Calculated properties

formula & symmetry & system & theory & remark & result \\
\hline
Al0.0625Ga0.9375N/In0.25Al0.3125Ga0.4375N on GaN(0001) & - & - & HSE06 + SOC & this method failed a lab check: barrier for holes & valence band discontinuity ΔEv (positive if higher in Al₀.₀₆₂₅Ga₀.₉₃₇₅N) -0.051 eV \\
orthorhombic SrPbHf₂O₆ & Imm2 & - & PET-OMAD-S (machine-learned potential) & - & K0 161 GPa \\
tetragonal LaYV₂O₈ & I4̄m2 & at 600 K & r2SCAN & - & cubic force at classical thermal amplitudes (% of harmonic) 20; Γ_4ph as a percentage of Γ_total for heat-carrying phonons 18; coherence contribution to lattice thermal conductivity in percent 19 \\
FeNi₃/4H-SiC(0001̄) interface & - & - & r2SCAN with HSE06 band edges & this method failed its lab check & ΦBn 1.13 eV; ΦBp 2.01 eV \\